DFT results

## Ba2CrTeO6 in Fm-3m, #225
hybrid DFT (HSE06) results
unit cell volume: 538.7 Å³
number of atoms in the cell: 40
volume per atom: 13.47 Å³

## ZrTiPt2Pd4 in P4/mmm, #123
r²SCAN+SOC results
unit cell volume (8 atoms): 123.6 Å³

## BaSrZr2O6 in Fm-3m, #225
SevenNet-0+D3(BJ) (machine-learned potential) results
unit cell volume: 594.6 Å³
number of formula units Z: 4

## Sc7SnS5 in Cmcm, #63
DFT (r2SCAN) results
unit cell volume (Z = 4): 995.3 Å³
volume per atom: 19.14 Å³

## Ba2CoNiSb2 in P-6m2
DFT (r2SCAN) results
remark: doubtful
unit cell volume (Z = 1): 173.2 Å³

## MoNiPd in Imm2, #44
DFT (r2SCAN) results
unit cell volume: 80.94 Å³
number of atoms in the cell: 6

## MoAlN2 in P3m1, #156
PET-MAD-S 1.6 (machine-learned potential) results
unit cell volume: 44.34 Å³
number of atoms in the cell: 4

## Ba2Ga3Al4Ge in P-4m2, #115
hybrid DFT (HSE06) results
unit cell volume: 227.8 Å³
number of atoms in the cell: 10
volume per atom: 22.78 Å³

## CaLaTiWO6 in Pc, #7
r²SCAN+U results
unit cell volume: 246.4 Å³
number of formula units Z: 2
volume per atom: 12.32 Å³

## α-Sn
DFT (PBEsol) results
unit cell volume: 280.4 Å³
number of atoms in the cell: 8

## NaGaO2 in I-42d
hybrid DFT (HSE06) results
unit cell volume: 208.7 Å³
number of formula units Z: 4
volume per atom: 13.04 Å³

## cubic TlI
DFT (PBEsol) results
unit cell volume: 70.76 Å³
number of formula units Z: 1
volume per atom: 35.38 Å³

## Sr2AgZn in P4/mmm
SG4 results
unit cell volume (Z = 1): 114.5 Å³

## C7H7BrN2S in P-1, #2
optPBE-vdW results
unit cell volume (36 atoms): 436.7 Å³
volume per atom: 12.13 Å³

## ZrGaTl2 in I4/mmm, #139
DFT (r2SCAN) results
unit cell volume (Z = 2): 175.2 Å³

## CsCl-type CsH in Pm-3m
hybrid DFT (HSE06) results
unit cell volume (Z = 1): 56.27 Å³

## Pb4Hg2Se5Te in P-3m1
DFT (r2SCAN) results
unit cell volume: 338.4 Å³
number of formula units Z: 1

## ordered Cd0.75Hg0.25Se in R3m, #160
BEEF-vdW results
unit cell volume (hexagonal axes, 24 atoms): 741.8 Å³

## Ba3SrO3 in R3m
DFT (PBEsol) results
unit cell volume (hexagonal axes, 21 atoms): 616.9 Å³

## kesterite Cu2HgSnS4
revPBE results
unit cell volume: 362.6 Å³
number of formula units Z: 2
volume per atom: 22.66 Å³

## Mn3MoSe6 in R-3, #148
DFT (r2SCAN) results
unit cell volume (hexagonal axes): 622.5 Å³
number of formula units Z: 3

## NbNi2Ga in P4/mmm
DFT (PBEsol) results
unit cell volume (Z = 1): 51.12 Å³

## α-PbO
optB86b-vdW results
unit cell volume: 80.16 Å³
number of formula units Z: 2

## TiVGe2Si2 in F222, #22
DFT (r2SCAN) results
unit cell volume: 339.4 Å³
number of atoms in the cell: 24
volume per atom: 14.14 Å³

## Rh2Ga2Ge in P-4c2, #116
DFT (PBE) results
unit cell volume (20 atoms): 316.4 Å³

## GeH2 in Cmcm
r²SCAN+rVV10 results
unit cell volume (Z = 4): 160.9 Å³

## 2H-CdI2
r²SCAN+rVV10 results
unit cell volume: 107.7 Å³
number of atoms in the cell: 3
volume per atom: 35.89 Å³

## Sr2CuGa in R3m, #160
PET-MAD-S 1.6 (machine-learned potential) results
unit cell volume (hexagonal axes): 400.1 Å³
number of formula units Z: 3

## Pt4Sb in I4/m, #87
hybrid DFT (HSE06) results
unit cell volume: 162.8 Å³
number of formula units Z: 2

## GaAl2P3 in P31m, #157
DFT (r2SCAN) results
unit cell volume (Z = 2): 245.7 Å³

## Mn in I4/mmm
DFT (PBE) results
unit cell volume (2 atoms): 22.95 Å³
volume per atom: 11.48 Å³

## BaCaAl in I4mm, #107
DFT (r2SCAN) results
unit cell volume (Z = 2): 226.7 Å³